Crystal	Space group	Functional	Stiffness matrix element C46 [GPa]
Cr4Mn	C2/m, No. 12	DFT-r2SCAN	13.1